First-principles data

An atomically thin sheet of CNH₆F (space group R3m, No. 160) (2 ML) was studied in PBEsol+D3(BJ), where its cleavage energy Ecl equals 0.52 J/m^2.